Computed values

Calculations on Ag₂F₅ in P1̄, triclinic (T = 300 K) with r2SCAN yield an upper cut-off frequency enclosing 50% of the integrated spectral thermal conductivity κ(ω) for 100 nm grains of 45 cm^-1 and an upper cut-off frequency enclosing 90% of the integrated spectral thermal conductivity κ(ω) for 100 nm grains of 448 cm^-1.
Calculations on K₂SnO₂ in P2₁2₁2₁, orthorhombic (T = 300 K) with r2SCAN yield an upper cut-off frequency enclosing 50% of the integrated spectral thermal conductivity κ(ω) for 100 nm grains of 41 cm^-1 and an upper cut-off frequency enclosing 90% of the integrated spectral thermal conductivity κ(ω) for 100 nm grains of 202 cm^-1.
Calculations on Cu₂ScAlO₄ in P3̄m1, trigonal (T = 300 K) with r2SCAN yield an upper cut-off frequency enclosing 50% of the integrated spectral thermal conductivity κ(ω) for 100 nm grains of 147 cm^-1 and an upper cut-off frequency enclosing 90% of the integrated spectral thermal conductivity κ(ω) for 100 nm grains of 356 cm^-1.
With r2SCAN+U, we obtain for Ba₃Nb₂MoO₉ in P3̄m1, trigonal (T = 300 K) an upper cut-off frequency enclosing 50% of the integrated spectral thermal conductivity κ(ω) for 100 nm grains of 147 cm^-1 and an upper cut-off frequency enclosing 90% of the integrated spectral thermal conductivity κ(ω) for 100 nm grains of 304 cm^-1.
With r2SCAN+rVV10, we obtain for Hf₂TeS₆ in C2/m, monoclinic (T = 300 K) an upper cut-off frequency enclosing 50% of the integrated spectral thermal conductivity κ(ω) for 100 nm grains of 48 cm^-1 and an upper cut-off frequency enclosing 90% of the integrated spectral thermal conductivity κ(ω) for 100 nm grains of 125 cm^-1.
With r2SCAN+rVV10, we obtain for Sr₃Te₂S in I4/mmm, tetragonal (T = 300 K) an upper cut-off frequency enclosing 50% of the integrated spectral thermal conductivity κ(ω) for 100 nm grains of 69 cm^-1 and an upper cut-off frequency enclosing 90% of the integrated spectral thermal conductivity κ(ω) for 100 nm grains of 109 cm^-1.
With r2SCAN+rVV10, we obtain for CdAlAsSe in R3m, rhombohedral (T = 300 K) an upper cut-off frequency enclosing 50% of the integrated spectral thermal conductivity κ(ω) for 100 nm grains of 75 cm^-1 and an upper cut-off frequency enclosing 90% of the integrated spectral thermal conductivity κ(ω) for 100 nm grains of 136 cm^-1.
Calculations on Ba₄MnSn₃O₁₂ in Im3̄m, cubic (T = 300 K) with r2SCAN+U yield an upper cut-off frequency enclosing 50% of the integrated spectral thermal conductivity κ(ω) for 100 nm grains of 96 cm^-1 and an upper cut-off frequency enclosing 90% of the integrated spectral thermal conductivity κ(ω) for 100 nm grains of 240 cm^-1.